We ran HSE06 + spin-orbit coupling on monoclinic ordered Ba₀.₅Sr₀.₅BiO₃ (P2₁) and found that its undoped conductivity over relaxation time (best conducting, 600 K) is 0.00057 ×10¹⁸ per Ω m s, its undoped conductivity over relaxation time (best conducting, 900 K) is 0.026 ×10¹⁸ per Ω m s, its undoped conductivity over relaxation time (second, 600 K) is 0.00055 ×10¹⁸ per Ω m s, its undoped conductivity over relaxation time (second, 900 K) is 0.025 ×10¹⁸ per Ω m s, its undoped conductivity over relaxation time (third, 600 K) is 0.00036 ×10¹⁸ per Ω m s and its undoped conductivity over relaxation time (third, 900 K) is 0.018 ×10¹⁸ per Ω m s. We ran HSE06 + spin-orbit coupling on Ba2Zn2P2O (C2/m) and found that its undoped conductivity over relaxation time (best conducting, 900 K) is 0.00068 ×10¹⁸ per Ω m s, its undoped conductivity over relaxation time (second, 900 K) is 0.00018 ×10¹⁸ per Ω m s and its undoped conductivity over relaxation time (third, 900 K) is 0.00013 ×10¹⁸ per Ω m s. We ran r2SCAN + spin-orbit coupling on monoclinic GaSrBaGeN (P2₁/m) (remark: The undoped crystal's own electrons and holes change the coefficient by 10 μV/K or more up to 10¹⁹ per cm³ at 300 K, up to 10²⁰ at 600 K and up to 10²⁰ at 900 K, and the second set's often at heavier doping and lower temperature too. Those values hang on the gap, and on giving electrons and holes the same relaxation time. r2SCAN usually makes a gap too narrow. HSE06 gives these bands a gap of 0.37 eV) and found that its undoped conductivity over relaxation time (third, 300 K) is 0.10 ×10¹⁸ per Ω m s, its undoped conductivity over relaxation time (third, 600 K) is 0.74 ×10¹⁸ per Ω m s and its undoped conductivity over relaxation time (third, 900 K) is 1.8 ×10¹⁸ per Ω m s. When orthorhombic PtTiSi (Pnma) is calculated with r2SCAN + spin-orbit coupling (remark: The undoped crystal's own electrons and holes change the coefficient by 10 μV/K or more up to 10²¹ per cm³ at 300 K, up to 10²¹ at 600 K and up to 10²¹ at 900 K, and the second set's often at heavier doping and lower temperature too. Those values hang on the overlap, and on giving electrons and holes the same relaxation time. HSE06 gives these bands no gap), the undoped conductivity over relaxation time (c, 300 K) is 20 ×10¹⁸ per Ω m s, the undoped conductivity over relaxation time (c, 600 K) is 26 ×10¹⁸ per Ω m s and the undoped conductivity over relaxation time (c, 900 K) is 32 ×10¹⁸ per Ω m s. When orthorhombic LaTe₂ (Pma2) is calculated with r2SCAN + spin-orbit coupling (remark: The undoped crystal's own electrons and holes change the coefficient by 10 μV/K or more up to 10²⁰ per cm³ at 300 K, up to 10²⁰ at 600 K and up to 10²⁰ at 900 K, and the second set's often at heavier doping and lower temperature too. Those values hang on the overlap, and on giving electrons and holes the same relaxation time. r2SCAN can close a real gap. HSE06 gives these bands no gap), the undoped conductivity over relaxation time (c, 300 K) is 2.6 ×10¹⁸ per Ω m s, the undoped conductivity over relaxation time (c, 600 K) is 2.7 ×10¹⁸ per Ω m s and the undoped conductivity over relaxation time (c, 900 K) is 3.0 ×10¹⁸ per Ω m s. When monoclinic IrSbAs (P2₁/c) is calculated with HSE06 + spin-orbit coupling, the undoped conductivity over relaxation time (600 K) is 7.5e-05 ×10¹⁸ per Ω m s and the undoped conductivity over relaxation time (900 K) is 0.0089 ×10¹⁸ per Ω m s. When rhombohedral BiSb₃Te₆ (R3̄m) is calculated with HSE06 + spin-orbit coupling, the undoped conductivity over relaxation time (300 K) is 0.15 ×10¹⁸ per Ω m s, the undoped conductivity over relaxation time (600 K) is 1.8 ×10¹⁸ per Ω m s and the undoped conductivity over relaxation time (900 K) is 4.9 ×10¹⁸ per Ω m s. We ran r2SCAN + spin-orbit coupling on orthorhombic Sn₂Pt₂NbY (Pmn2₁) (remark: The undoped crystal's own electrons and holes change the coefficient by 10 μV/K or more up to 10¹⁸ per cm³ at 600 K and up to 10¹⁹ at 900 K, and the second set's often at heavier doping and lower temperature too. Those values, of which some even have their sign reversed, hang on the gap, and on giving electrons and holes the same relaxation time. HSE06 gives these bands a gap of 0.93 eV) and found that its undoped conductivity over relaxation time (a, 300 K) is 1.8e-05 ×10¹⁸ per Ω m s, its undoped conductivity over relaxation time (a, 600 K) is 0.023 ×10¹⁸ per Ω m s, its undoped conductivity over relaxation time (a, 900 K) is 0.30 ×10¹⁸ per Ω m s, its undoped conductivity over relaxation time (b, 300 K) is 2.9e-06 ×10¹⁸ per Ω m s, its undoped conductivity over relaxation time (b, 600 K) is 0.0030 ×10¹⁸ per Ω m s and its undoped conductivity over relaxation time (b, 900 K) is 0.037 ×10¹⁸ per Ω m s. We ran HSE06 + spin-orbit coupling on rhombohedral Nb₂O₃ (R3̄) (remark: The electrons are so heavy that they may hop rather than move in bands, which the calculation assumes) and found that its undoped conductivity over relaxation time (a, 300 K) is 0.00054 ×10¹⁸ per Ω m s, its undoped conductivity over relaxation time (a, 600 K) is 0.14 ×10¹⁸ per Ω m s, its undoped conductivity over relaxation time (a, 900 K) is 0.93 ×10¹⁸ per Ω m s, its undoped conductivity over relaxation time (c, 300 K) is 0.00037 ×10¹⁸ per Ω m s, its undoped conductivity over relaxation time (c, 600 K) is 0.090 ×10¹⁸ per Ω m s and its undoped conductivity over relaxation time (c, 900 K) is 0.62 ×10¹⁸ per Ω m s. When tetragonal ordered AlSb₀.₅P₀.₅ (I4̄2d) is calculated with HSE06 + spin-orbit coupling, the undoped conductivity over relaxation time (900 K) is 0.00020 ×10¹⁸ per Ω m s. When BaMgSi (P4/nmm) is calculated with HSE06 + spin-orbit coupling, the undoped conductivity over relaxation time (300 K) is 25 ×10¹⁸ per Ω m s, the undoped conductivity over relaxation time (600 K) is 26 ×10¹⁸ per Ω m s and the undoped conductivity over relaxation time (900 K) is 29 ×10¹⁸ per Ω m s. When tetragonal ordered Cd₀.₇₅Zn₀.₂₅Te (I4̄2m) is calculated with r2SCAN + spin-orbit coupling, the undoped conductivity over relaxation time (a, 600 K) is 9.8e-05 ×10¹⁸ per Ω m s, the undoped conductivity over relaxation time (a, 900 K) is 0.0058 ×10¹⁸ per Ω m s, the undoped conductivity over relaxation time (c, 600 K) is 9.7e-05 ×10¹⁸ per Ω m s and the undoped conductivity over relaxation time (c, 900 K) is 0.0057 ×10¹⁸ per Ω m s.